## VSnS2Se2 (P-3m1), biaxially strained by -2% in the (0001) plane
LDA results
magnetic moment: 0.14 μB per atom

## Sc-Al compound Sc2Al (P63/mmc)
vdW-DF-cx results
magnetic moment: 0.00 μB per atom